Simulation summary

Compound  Space group  Functional  Permittivity at 633 nm (ε1)  Permittivity at 633 nm (ε2)
YMg2CuAu4  R-3m  DFT-r2SCAN  -15  13
SrScAs  P4/nmm  r²SCAN+rVV10  4.0  3.7
Hf₃Pt₁₂Ga  P4/mmm, #123  DFT-r2SCAN  16  41
ZrNi2Si2  I4/mmm  DFT-r2SCAN  4.3  15
ZrTiCS  P6₃mc, #186  DFT-r2SCAN  1.1  11
CaPd4P2  P42/mnm  DFT-r2SCAN  -6.3  14
Ag₅Ga₂  C2/c, #15  DFT-r2SCAN  -18  16
Rh₂NbSi  P4/mmm, #123  DFT-r2SCAN  1.1  23
Zr₅Pd  Cmmm, #65  DFT-r2SCAN  -8.5  20
LaNi₅Cu₇  Imm2, #44  DFT-r2SCAN  -4.1  20
SrLaMg2Ru  P4/mmm  DFT-r2SCAN  0.51  8.0
Hf₃MnIr₂  P4/mmm, #123  DFT-r2SCAN  6.6  20
LiMg3Zn  Cmcm  DFT-r2SCAN  -27  35
TiTa₂Ir₉  P4/mmm, #123  DFT-r2SCAN  28  29
AgAu₆Zn₂  C2/m, #12  DFT-r2SCAN  -16  4.6
Ti₄Nb₄Mo₃  C2/m, #12  DFT-r2SCAN  -4.5  22
L12 Ni3Ge  Pm-3m  DFT-r2SCAN  -18  29
Ga₃Se₄  P4̄3m, #215  r²SCAN+rVV10  3.1  0.41
BiSc₄Te₂Se  P2/m, #10  DFT-r2SCAN  2.9  8.2
Mg₂Pd₄Pt₂B  I4/mmm, #139  DFT-r2SCAN  -11  23
Fe3GaAs  P-6m2  DFT-r2SCAN  -0.10  21
Sr₂PdCuP₂  P6̄m2, #187  DFT-r2SCAN  7.1  6.4
Fe₅Co₃  Im3̄m, #229  DFT-r2SCAN  -0.56  18
HfTa₂Sb  Cmcm, #63  DFT-r2SCAN  1.4  19
SrMg₂PtSi  I4mm, #107  DFT-r2SCAN  -2.0  18
BaNi4In6  I-42m  DFT-r2SCAN  2.0  28
Ca3Mg2Au4  C2/m  DFT-r2SCAN  -11  12
LaInBi₂  P4/mmm, #123  r²SCAN+rVV10  -8.7  15
ScIrAl  Pnma, #62  DFT-r2SCAN  -0.22  17
LaAl₈  I4/mmm, #139  DFT-r2SCAN  -29  31
Ti6BP2  P-62m  DFT-r2SCAN  -3.7  25
Sr₆In₂N  Fm3̄m, #225  DFT-r2SCAN  -0.87  13